* InZnLa6 (I4/mmm): r2SCAN meta-GGA log moment slope with log volume 1.40, hydrostatic bulk modulus 32.8 GPa
* diamond-cubic germanium, boron-oxygen pair (B_Ge–O_i): r2SCAN meta-GGA binding energy (positive if they attract) (B_Ge(-1) + O_i(0) → B_Ge–O_i(-1)) 0.98 eV
* CaBi2S3O (Cm): r2SCAN meta-GGA volume 25 Å³ per atom
* GaSc3Te6 (Cmc2_1), zirconium replacing scandium (Zr_Sc), Wyckoff position 4a (0, 0.09, 0): HSE06 hybrid DFT (remark: further charges may be stable) transition level above valence band (+1/0) 1.03 eV, transition level below conduction band (+1/0) 0.03 eV